First-principles data

Q: What does HISS give for GeSi3 in Cm?
A: The unit cell volume is 327.4 Å³ and the number of formula units Z is 4.

Q: What does r²SCAN+D4 give for Hf4Te23 in C2/m?
A: The unit cell volume (54 atoms) is 1916 Å³ and the volume per atom is 35.48 Å³.

Task: estimate the SevenNet-0 (machine-learned potential) result for hcp Co in P63/mmc.
Answer: conventional cell volume (2 atoms) 21.56 Å³ and volume per atom 10.78 Å³

Q: What does DFT-PBEsol give for In2Al2As3Sb in Cm?
A: The volume of the conventional unit cell is 428.8 Å³ and the number of formula units Z is 2.

Task: estimate the DFT-r2SCAN result for Ta5RuPt4 in P4/mmm.
Answer: unit-cell volume 160.7 Å³ and number of atoms in the cell 10

Q: What does DFT-r2SCAN give for Ti2Pt2Pd in P4/mbm?
A: The unit cell volume (10 atoms) is 159.8 Å³.

Q: What does GAM give for CrIn4 in Im-3m?
A: The unit cell volume is 254.9 Å³ and the number of atoms in the cell is 10.

Task: estimate the GFN1-xTB (tight binding) result for Ge3C in P3m1.
Answer: volume of the unit cell (Z = 2) 147.1 Å³

Task: estimate the SevenNet-l3i5 (machine-learned potential) result for HfSiO4 in P21/c.
Answer: unit-cell volume (12 atoms) 121.8 Å³

Q: What does DFT-r2SCAN give for HfTi4Ta in C2/m?
A: The cell volume (12 atoms) is 222.2 Å³.

Task: estimate the r²SCAN+U+rVV10 result for NiCo2SnO6 in Pc.
Answer: cell volume V (20 atoms) 188.8 Å³ and volume per atom 9.440 Å³

Task: estimate the DFT (LDA) result for AgCo2Al3 in P2/m.
Answer: unit cell volume 75.91 Å³ and number of formula units Z 1

Task: estimate the DFT-PBE result for MnNiGa2 in Fm-3m.
Answer: conventional cell volume 200.2 Å³, number of atoms in the cell 16 and volume per atom 12.51 Å³

Q: What does DFT-HSE06 give for Sn3GeC2Pb2 in R3m?
A: The volume of the conventional unit cell (hexagonal axes) is 571.7 Å³ and the number of formula units Z is 3.

Task: estimate the DFT-HSE06 result for Hg3ZnS4 in I-42m.
Answer: cell volume 388.6 Å³ and number of formula units Z 2

Q: What does DFT-PBEsol give for Mn2Co2N in Cmmm?
A: The unit-cell volume (Z = 2) is 99.77 Å³.